{"formula": "monoclinic ZnSc6Se3S2", "sg": "C2/m, no. 12", "xc": "r²SCAN", "absorption cross section per particle volume (C_abs/V) for a small sphere immersed in water, 400 to 700 nm [μm²/μm³]": 29, "absorption cross section per particle volume (C_abs/V) for a small sphere immersed in water, 700 to 1350 nm [μm²/μm³]": 8.3}
{"formula": "BaLaAu2Zn2", "sg": "P-3m1", "xc": "r²SCAN", "absorption cross section per particle volume (C_abs/V) for a small sphere immersed in water, 400 to 700 nm [μm²/μm³]": 35, "absorption cross section per particle volume (C_abs/V) for a small sphere immersed in water, 700 to 1350 nm [μm²/μm³]": 4.8}
{"formula": "orthorhombic SrRhAg", "sg": "Imma, no. 74", "xc": "r²SCAN", "absorption cross section per particle volume (C_abs/V) for a small sphere immersed in water, 400 to 700 nm [μm²/μm³]": 20, "absorption cross section per particle volume (C_abs/V) for a small sphere immersed in water, 700 to 1350 nm [μm²/μm³]": 5.0}
{"formula": "monoclinic NiRhSe4", "sg": "P2/m, no. 10", "xc": "r2SCAN+rVV10", "absorption cross section per particle volume (C_abs/V) for a small sphere immersed in water, 400 to 700 nm [μm²/μm³]": 17, "absorption cross section per particle volume (C_abs/V) for a small sphere immersed in water, 700 to 1350 nm [μm²/μm³]": 4.7}
{"formula": "monoclinic Nb3V2W2", "sg": "C2/m, no. 12", "xc": "r²SCAN", "absorption cross section per particle volume (C_abs/V) for a small sphere immersed in water, 400 to 700 nm [μm²/μm³]": 11, "absorption cross section per particle volume (C_abs/V) for a small sphere immersed in water, 700 to 1350 nm [μm²/μm³]": 4.5}
{"formula": "Zr3Ru5B2", "sg": "P4/mbm", "xc": "r²SCAN", "absorption cross section per particle volume (C_abs/V) for a small sphere immersed in water, 400 to 700 nm [μm²/μm³]": 7.4, "absorption cross section per particle volume (C_abs/V) for a small sphere immersed in water, 700 to 1350 nm [μm²/μm³]": 5.0}
{"formula": "tetragonal Ba2MgZnBi4", "sg": "I-4m2, no. 119", "xc": "r2SCAN+rVV10", "absorption cross section per particle volume (C_abs/V) for a small sphere immersed in water, 400 to 700 nm [μm²/μm³]": 9.3, "absorption cross section per particle volume (C_abs/V) for a small sphere immersed in water, 700 to 1350 nm [μm²/μm³]": 12}
{"formula": "cubic AgGa3", "sg": "Pm-3m, no. 221", "xc": "r²SCAN", "absorption cross section per particle volume (C_abs/V) for a small sphere immersed in water, 400 to 700 nm [μm²/μm³]": 4.8, "absorption cross section per particle volume (C_abs/V) for a small sphere immersed in water, 700 to 1350 nm [μm²/μm³]": 1.4}
{"formula": "Sr2CuMnO3S", "sg": "P4/nmm", "xc": "r²SCAN", "absorption cross section per particle volume (C_abs/V) for a small sphere immersed in water, 400 to 700 nm [μm²/μm³]": 3.2, "absorption cross section per particle volume (C_abs/V) for a small sphere immersed in water, 700 to 1350 nm [μm²/μm³]": 4.2}
{"formula": "tetragonal BaAg2Au4", "sg": "I4/mmm, no. 139", "xc": "r²SCAN", "absorption cross section per particle volume (C_abs/V) for a small sphere immersed in water, 400 to 700 nm [μm²/μm³]": 26, "absorption cross section per particle volume (C_abs/V) for a small sphere immersed in water, 700 to 1350 nm [μm²/μm³]": 5.5}
{"formula": "cubic CaLaZn2", "sg": "Fm-3m, no. 225", "xc": "r²SCAN", "absorption cross section per particle volume (C_abs/V) for a small sphere immersed in water, 400 to 700 nm [μm²/μm³]": 27, "absorption cross section per particle volume (C_abs/V) for a small sphere immersed in water, 700 to 1350 nm [μm²/μm³]": 7.2}
{"formula": "tetragonal Ni5SbAs", "sg": "P4/mmm, no. 123", "xc": "r²SCAN", "absorption cross section per particle volume (C_abs/V) for a small sphere immersed in water, 400 to 700 nm [μm²/μm³]": 20, "absorption cross section per particle volume (C_abs/V) for a small sphere immersed in water, 700 to 1350 nm [μm²/μm³]": 5.7}
{"formula": "monoclinic Sc6C2O2N", "sg": "C2/m, no. 12", "xc": "r²SCAN", "absorption cross section per particle volume (C_abs/V) for a small sphere immersed in water, 400 to 700 nm [μm²/μm³]": 15, "absorption cross section per particle volume (C_abs/V) for a small sphere immersed in water, 700 to 1350 nm [μm²/μm³]": 10}
{"formula": "cubic Ba2HfIrO6", "sg": "Fm-3m, no. 225", "xc": "r²SCAN", "absorption cross section per particle volume (C_abs/V) for a small sphere immersed in water, 400 to 700 nm [μm²/μm³]": 2.6, "absorption cross section per particle volume (C_abs/V) for a small sphere immersed in water, 700 to 1350 nm [μm²/μm³]": 1.0}
{"formula": "SrPt3Ge2", "sg": "P6/mmm", "xc": "r²SCAN", "absorption cross section per particle volume (C_abs/V) for a small sphere immersed in water, 400 to 700 nm [μm²/μm³]": 24, "absorption cross section per particle volume (C_abs/V) for a small sphere immersed in water, 700 to 1350 nm [μm²/μm³]": 5.9}
{"formula": "tetragonal Mg4AgIn3", "sg": "P4/mmm, no. 123", "xc": "r²SCAN", "absorption cross section per particle volume (C_abs/V) for a small sphere immersed in water, 400 to 700 nm [μm²/μm³]": 7.9, "absorption cross section per particle volume (C_abs/V) for a small sphere immersed in water, 700 to 1350 nm [μm²/μm³]": 1.5}